SrLaPS in R3m by r²SCAN+rVV10 => magnitude of the S quadrupole coupling constant 1.42 MHz, position of the highest-frequency peak in the sulfur NQR spectrum 0.710 MHz
rhombohedral Mg4HfNb3N8 in No. 166 by r2SCAN => magnitude of the Nb quadrupole coupling constant 22.2 MHz, position of the highest-frequency peak in the niobium NQR spectrum 3.60 MHz